Calculated properties

When TiCo2NiSi5 (P3m1) is calculated with PET-OMat-S (machine-learned potential), the unit cell volume is 121.2 Å³, the number of formula units Z is 1 and the volume per atom is 13.47 Å³.
We ran optB88-vdW on TaMoB2 (Amm2) and found that its volume of the unit cell (8 atoms) is 87.02 Å³.
When wurtzite AlSb (P63mc) is calculated with DFT-PBE, the cell volume (4 atoms) is 120.4 Å³ and the volume per atom is 30.10 Å³.
We ran HSE03 on V2Co3 (Cmcm) and found that its cell volume V is 222.4 Å³, its number of atoms in the cell is 20 and its volume per atom is 11.12 Å³.
When KUF6 (R-3) is calculated with hybrid DFT (HSE06), the unit cell volume (hexagonal axes, 24 atoms) is 427.2 Å³ and the volume per atom is 17.80 Å³.
We ran HSE12s on Ti6MoWGe4 (C2/m) and found that its cell volume (24 atoms) is 367.7 Å³.
We ran AM05 on scheelite SrWO4 (I41/a) and found that its conventional cell volume (Z = 4) is 353.0 Å³.
When La2Hf3O9 (C2/c) is calculated with DFT (r2SCAN), the volume of the conventional unit cell is 808.6 Å³, the number of atoms in the cell is 56 and the volume per atom is 14.44 Å³.
We ran DFT (r2SCAN) on Sm2RhGe3 (Fmmm) and found that its unit cell volume (Z = 8) is 1019 Å³.
We ran hybrid DFT (HSE06) on Li2CdGeO4 (Pmn21) and found that its volume of the unit cell (16 atoms) is 187.2 Å³.
We ran r2SCAN+rVV10 on TlGaAl2As4 (I-4) and found that its volume of the conventional unit cell (Z = 2) is 387.7 Å³ and its volume per atom is 24.23 Å³.
When CdZrPbO5 (P-1) is calculated with SevenNet-0 (machine-learned potential), the unit-cell volume (16 atoms) is 231.2 Å³ and the volume per atom is 14.45 Å³.